IrNi<sub>3</sub>Ge<sub>2</sub>Si<sub>2</sub> in No. 6 was studied in DFT (LDA), where its electronic density of states near the Fermi level (within about 0.2 eV) equals 0.291 states/eV per atom.

A selenium substitutional on bromine in TbBi<sub>2</sub>O<sub>4</sub>Br in No. 123 was studied in r2SCAN with HSE06 band edges, where its full width at half maximum of the emission band at room temperature for electron capture at charge 0 equals 0.37 eV.